{"formula": "Ti2IrAl3", "sg": "P63/mmc, #194", "xc": "DFT-r2SCAN", "d ln M/d ln V": 1.97, "bulk modulus of elasticity [GPa]": 149}
{"formula": "NbOI3", "sg": "C2, #5", "xc": "r²SCAN+rVV10", "elastic constant C11 [GPa]": 24.6, "elastic constant C12 [GPa]": 4.9, "elastic constant C13 [GPa]": 5.6, "elastic constant C22 [GPa]": 69.0, "elastic constant C23 [GPa]": 9.7, "elastic constant C33 [GPa]": 37.4}
{"formula": "BaHfTe3", "sg": "Pnma, #62", "xc": "DFT-HSE06", "calculated lowest direct bandgap [eV]": 0.87, "calculated SOC-corrected band gap [eV]": 0.49}
{"formula": "(010) ScBiS2 surface", "sg": "C2/c, #15", "case": "9.1 Å film", "xc": "AM05", "remark": "doubtful", "work function [eV]": 4.12}
{"formula": "amorphous Sb0.39Te0.39As0.22", "xc": "r²SCAN+rVV10", "remark": "a learned potential made the glass; this method failed its lab check; its conductivities tend to be low", "κ_AF at 100 K [W/(m·K)]": 0.148, "κ_AF at 150 K [W/(m·K)]": 0.154, "κ_AF at 200 K [W/(m·K)]": 0.156, "κ_AF at 250 K [W/(m·K)]": 0.157, "κ_AF at 400 K [W/(m·K)]": 0.158, "κ_AF at 500 K [W/(m·K)]": 0.159}
{"formula": "AuP3O8", "sg": "C2/m, #12", "xc": "SCAN+rVV10", "atomic volume [Å^3/atom]": 12.4}
{"formula": "Sr4MnTiO8", "sg": "Cmmm, #65", "xc": "r²SCAN+SOC", "MAE/V [MJ/m³]": 0.011, "E_MCA [meV per magnetic atom]": 0.012}
{"formula": "Cu4TiTe3S", "sg": "Cm, #8", "xc": "DFT-HSE06", "mass per unit volume [g cm⁻³]": 5.859, "average nearest-neighbour interatomic distance [Å]": 2.415, "a [Å]": 8.224, "cell parameter along the b axis [Å]": 8.372, "c lattice constant [Å]": 7.092, "conventional-cell β [degrees]": 123.7}